DFT results

monoclinic intermetallic LaCoAl in P21/c by DFT-PBEsol -> unit cell volume (Z = 4) 242.4 Å³, volume per atom 20.20 Å³
Na5SbO5 in C2/m by MACE-MPA-0 (machine-learned potential) -> unit cell volume (Z = 2) 299.7 Å³
orthorhombic SnGeO4 in Cmmm by SevenNet-l3i5 (machine-learned potential) -> unit cell volume 133.8 Å³, number of formula units Z 2, volume per atom 11.15 Å³
In2GaAs3 in Imm2 by DFT-PBE -> unit cell volume (Z = 2) 334.4 Å³
monoclinic LaCN2Br in P21/m by SevenNet-0 (machine-learned potential) -> unit cell volume (10 atoms) 172.3 Å³
trigonal lead cadmium sulfide PbCdS2 in P3m1 by DFT-PBE -> unit cell volume 122.2 Å³, number of atoms in the cell 4, volume per atom 30.54 Å³
YAlO3 in R3 by DFT-PBEsol -> unit cell volume (hexagonal axes) 342.8 Å³, number of formula units Z 6, volume per atom 11.43 Å³
hexagonal lithium barium copper arsenide LiBa2CuAs2 in P-6m2 by PET-OMat-S (machine-learned potential) -> unit cell volume 159.2 Å³, number of atoms in the cell 6
monoclinic H4MgCdO4 in C2/m by r2SCAN+D3(BJ) -> unit cell volume (20 atoms) 174.9 Å³, volume per atom 8.743 Å³
orthorhombic intermetallic La3Rh in Pnma by DFT-r2SCAN -> unit cell volume 507.0 Å³, number of atoms in the cell 16
tetragonal intermetallic Y3Co2Ga in P4/mmm by HSE03 -> unit cell volume 129.2 Å³, number of formula units Z 1, volume per atom 21.53 Å³
orthorhombic calcium tantalum oxide CaTaO3 in Imma by DFT (LDA) -> unit cell volume (Z = 4) 237.0 Å³
monoclinic CuAlTe2 (copper aluminium ditelluride) in Pm by r2SCAN+D3(BJ) -> unit cell volume 104.7 Å³, number of atoms in the cell 4
rhombohedral intermetallic Sr2CoCu in R3m by MACE-MPA-0 (machine-learned potential) -> unit cell volume (hexagonal axes, 12 atoms) 364.7 Å³
trigonal scandium indium oxide Sc2In4O9 in P-3c1 by r2SCAN+rVV10 -> unit cell volume 369.6 Å³, number of atoms in the cell 30
cubic nickel beryllium boride Ni3BeB in Im-3 by DFT-r2SCAN -> unit cell volume (Z = 8) 391.2 Å³, volume per atom 9.780 Å³